Task: estimate the r2SCAN+rVV10 result for La5Bi3Br in P63/mcm.
Answer: E_hull 0.0 meV atom⁻¹, E_coh per atom 4.67 eV atom⁻¹, density of states at the Fermi energy 0.54 per eV per atom, unrenormalized Sommerfeld coefficient γ0 11.34 mJ/(mol K²), density ρ 8.25 g/cm3 and ΔEf with SOC -1.286 eV atom⁻¹

Q: What does DFT (r2SCAN) give for tetragonal AlPt5Ni2Y2 in P4/mbm?
A: The E_hull is 47 meV atom⁻¹, the E_coh per atom is 5.88 eV atom⁻¹, the density of states at the Fermi energy is 0.58 per eV per atom, the unrenormalized Sommerfeld coefficient γ0 is 13.7 mJ/(mol K²), the density ρ is 13.23 g/cm3 and the ΔEf with SOC is -0.903 eV atom⁻¹.

Task: estimate the DFT (r2SCAN) result for orthorhombic InCo2La2 in Immm.
Answer: E_hull 153 meV atom⁻¹, E_coh per atom 4.09 eV atom⁻¹, density of states at the Fermi energy 0.96 per eV per atom, unrenormalized Sommerfeld coefficient γ0 11.35 mJ/(mol K²) and density ρ 7.33 g/cm3

Task: estimate the DFT (r2SCAN) result for RaAg6Se4 in I4/mmm.
Answer: E_hull 34 meV atom⁻¹, E_coh per atom 3.12 eV atom⁻¹, density of states at the Fermi energy 0.011 per eV per atom, unrenormalized Sommerfeld coefficient γ0 0.3 mJ/(mol K²), density ρ 7.57 g/cm3 and ΔEf with SOC -0.497 eV atom⁻¹

Q: What does DFT (r2SCAN) give for rhombohedral Zn8VHf3 in R3m?
A: The E_hull is 3 meV atom⁻¹, the E_coh per atom is 3.22 eV atom⁻¹, the density of states at the Fermi energy is 0.32 per eV per atom, the unrenormalized Sommerfeld coefficient γ0 is 9.1 mJ/(mol K²), the density ρ is 9.85 g/cm3 and the ΔEf with SOC is -0.255 eV atom⁻¹.

Task: estimate the DFT (r2SCAN) result for tetragonal ZnRh5Mg2As2 in P4/mbm.
Answer: E_hull 79 meV atom⁻¹, E_coh per atom 4.29 eV atom⁻¹, density of states at the Fermi energy 0.27 per eV per atom, unrenormalized Sommerfeld coefficient γ0 6.5 mJ/(mol K²) and density ρ 8.50 g/cm3

Q: What does DFT (r2SCAN) give for monoclinic Al7Ag4 in Cm?
A: The E_hull is 61 meV atom⁻¹, the E_coh per atom is 3.30 eV atom⁻¹, the density of states at the Fermi energy is 0.30 per eV per atom, the unrenormalized Sommerfeld coefficient γ0 is 7.7 mJ/(mol K²) and the density ρ is 5.69 g/cm3.

Task: estimate the DFT (r2SCAN) result for CaCd2 in P63/mmc.
Answer: E_hull 0.0 meV atom⁻¹, E_coh per atom 1.78 eV atom⁻¹, density of states at the Fermi energy 0.42 per eV per atom, unrenormalized Sommerfeld coefficient γ0 2.97 mJ/(mol K²) and density ρ 5.89 g/cm3

Task: estimate the DFT (r2SCAN) result for Ca3Pd2P3 in Cmcm.
Answer: E_hull 17 meV atom⁻¹, E_coh per atom 4.23 eV atom⁻¹, density of states at the Fermi energy 0.30 per eV per atom, unrenormalized Sommerfeld coefficient γ0 5.68 mJ/(mol K²) and density ρ 4.39 g/cm3

Q: What does DFT (r2SCAN) give for hexagonal InTi6Sb2 in P-62m?
A: The E_hull is 95 meV atom⁻¹, the E_coh per atom is 4.30 eV atom⁻¹, the density of states at the Fermi energy is 0.48 per eV per atom, the unrenormalized Sommerfeld coefficient γ0 is 10.26 mJ/(mol K²), the density ρ is 6.28 g/cm3 and the ΔEf with SOC is -0.349 eV atom⁻¹.

Q: What does r2SCAN+rVV10 give for orthorhombic AuY4Te3 in Cmmm?
A: The E_hull is 31 meV atom⁻¹, the E_coh per atom is 5.00 eV atom⁻¹, the density of states at the Fermi energy is 0.62 per eV per atom, the unrenormalized Sommerfeld coefficient γ0 is 11.68 mJ/(mol K²), the density ρ is 6.82 g/cm3 and the ΔEf with SOC is -1.424 eV atom⁻¹.

Task: estimate the DFT (r2SCAN) result for tetragonal In8Cu4Y in I4/mmm.
Answer: E_hull 121 meV atom⁻¹, E_coh per atom 3.08 eV atom⁻¹, density of states at the Fermi energy 0.33 per eV per atom, unrenormalized Sommerfeld coefficient γ0 10.1 mJ/(mol K²) and density ρ 8.12 g/cm3